Calculated properties

DFT (PBE) run on Mg5SSe3Te (space group Imm2) finished: conventional cell volume = 549.5 Å³, number of formula units Z = 2
r2SCAN meta-GGA run on NaLiHg2 (space group Fm-3m) finished: conventional cell volume = 345.1 Å³, number of formula units Z = 4